Simulation summary

Crystal; Space group; Case; Theory; Result
HgZnBe2Te4; P-4m2; -; hybrid DFT (HSE06); "minimum vertical separation between the two lowest conduction bands near the CBM (HSE06, up to 5 eV) 0.85 eV; HSE06 density-of-states mass max(mde, mdh) 0.32 m_e"
CsZnInAs2; Pnma, no. 62; carriers: electrons; hybrid DFT (HSE06); minimum vertical separation between the two lowest conduction bands near the CBM (HSE06, up to 5 eV) 0.41 eV